Simulation summary

- magnesium sulfide (MgS) (F-43m, no. 216): GGA-PBEsol mean linear thermal expansion coefficient at 300 K 4.439 10⁻⁶/K, mean Grüneisen parameter at 300 K 0.482, heat capacity at constant pressure at 300 K 43.90 J/(mol K), entropy at 298.15 K 51.76 J/(mol K) [experiment: MgS (Fm-3m): heat capacity 45.6 J/(mol K) (298 K), standard entropy 50.33 J/(mol K) (298.15 K); MgS (cubic, Fm-3m): linear thermal expansion coefficient 14.6 10⁻⁶/K]
- Cu11Mn13O32 (C2/m, no. 12): r2SCAN+U energy above hull 20 meV/atom, states at Fermi level 0.02 per eV per atom, unenhanced Sommerfeld coefficient 2.8 mJ/(mol K²), density 5.54 g/cm³
- Gd3AlO (Pm-3m, no. 221): r2SCAN, harmonic ratio of the lowest phonon gap's upper edge to its lower (1 if there is no gap) by r2SCAN 1.74, zero-point energy by r2SCAN 32.3 meV per atom, vibrational entropy at 298 K by r2SCAN 178.0 J/(mol K)
- WCrNi (Imma, no. 74): PBEsol+DMFT electronic heat capacity coefficient γ 9.471 mJ/(mol K²)
- Sc10Sn3As3 (P-62m, no. 189): r²SCAN energy above hull 48 meV/atom, cohesive energy 4.62 eV/atom, states at Fermi level 0.63 per eV per atom, unenhanced Sommerfeld coefficient 24.0 mJ/(mol K²), density 4.99 g/cm³, formation energy with spin-orbit coupling -0.951 eV/atom
- Mn5S6 (P-31c, no. 163): r²SCAN energy above hull 43 meV/atom, cohesive energy 4.06 eV/atom, states at Fermi level 0.29 per eV per atom, unenhanced Sommerfeld coefficient 7.6 mJ/(mol K²), density 3.99 g/cm³
- YPdAuSn (F-43m): r²SCAN energy above hull 83 meV/atom, cohesive energy 4.50 eV/atom, states at Fermi level 0.34 per eV per atom, unenhanced Sommerfeld coefficient 3.20 mJ/(mol K²), density 10.48 g/cm³, formation energy with spin-orbit coupling -0.778 eV/atom
- Cu2AuAsSe4 (I-42m, no. 121): r²SCAN energy above hull 67 meV/atom, cohesive energy 3.13 eV/atom, states at Fermi level 0.15 per eV per atom, unenhanced Sommerfeld coefficient 2.80 mJ/(mol K²), density 6.56 g/cm³, formation energy with spin-orbit coupling -0.103 eV/atom
- Ta4Ti3W (P4/mmm): PBEsol+DMFT electronic heat capacity coefficient γ 39.184 mJ/(mol K²)
- iron monosilicide (FeSi) (Pm-3m, no. 221): PBEsol+DMFT electronic heat capacity coefficient γ 1.942 mJ/(mol K²) [experiment: FeSi (cubic, P213): Sommerfeld coefficient 5.1 mJ/(mol K²) (linear term below 0.1 K, from defect-induced carriers)]
- VPd9Sb2 (P4/mmm, no. 123): r²SCAN energy above hull 44 meV/atom, cohesive energy 4.22 eV/atom, states at Fermi level 0.63 per eV per atom, unenhanced Sommerfeld coefficient 17.9 mJ/(mol K²), density 11.04 g/cm³, formation energy with spin-orbit coupling -0.328 eV/atom
- Sr2NiN2 (I4/mmm, no. 139): r²SCAN vibrational entropy (50 K) 10.5 J/(mol K), vibrational entropy (100 K) 41.5 J/(mol K), vibrational entropy (200 K) 96.5 J/(mol K), vibrational entropy (298 K) 137.0 J/(mol K), vibrational entropy (600 K) 216.0 J/(mol K), vibrational entropy (1000 K) 278.0 J/(mol K)
- Ca2SnS (R-3m, no. 166): r2SCAN+rVV10 energy above hull 127 meV/atom, cohesive energy 4.24 eV/atom, states at Fermi level 0.17 per eV per atom, unenhanced Sommerfeld coefficient 1.60 mJ/(mol K²), density 3.58 g/cm³, formation energy with spin-orbit coupling -1.502 eV/atom
- LaCuAs2 (I4/mmm, no. 139): r²SCAN energy above hull 7 meV/atom, cohesive energy 4.38 eV/atom, states at Fermi level 0.22 per eV per atom, unenhanced Sommerfeld coefficient 2.08 mJ/(mol K²), density 7.02 g/cm³
- O1-CoO2 (P-3m1): r2SCAN+U+rVV10 isochoric heat capacity (50 K) 3.9 J/(mol K), isochoric heat capacity (100 K) 12.3 J/(mol K), isochoric heat capacity (200 K) 34.2 J/(mol K), isochoric heat capacity (298 K) 49.8 J/(mol K), isochoric heat capacity (600 K) 67.2 J/(mol K), isochoric heat capacity (1000 K) 72.0 J/(mol K)
- Ta2Ru5Ge (Pbam, no. 55): r²SCAN energy above hull 0.0 meV/atom, cohesive energy 6.81 eV/atom, states at Fermi level 0.53 per eV per atom, unenhanced Sommerfeld coefficient 10.00 mJ/(mol K²), density 13.44 g/cm³, formation energy with spin-orbit coupling -0.405 eV/atom